formula & symmetry & system & functional & result \\
\hline
CdSSeZn(11$\bar{2}$0) surface & P3m1 & outermost layer CdSSeZn, subsurface CdSSeZn & DFT (r2SCAN) & E$_{surf}$ 0.4 J/m² \\
AlBaSi & Pnma & - & DFT (r2SCAN) & mean atoms-in-molecules (AIM) charge on Ba 1.20 e; mean atoms-in-molecules (AIM) charge on Al 1.07 e; mean atoms-in-molecules (AIM) charge on Si -2.27 e \\